DFT-r2SCAN predicts that the (1110) surface of tetragonal TiNi6Pt4ZnAl8 (space group I4/mmm) (remark: on (1 1 10), C next to Ti, H to Pt and Ti) has a kinetic barrier to dissociative adsorption of CH4 gas with the r2SCAN meta-GGA of 0.54 eV, an activation barrier E_a for CH4(ads) dissociation calculated with the r2SCAN functional of 0.78 eV and an E_TS for CH4 dissociation in r2SCAN of 0.54 eV.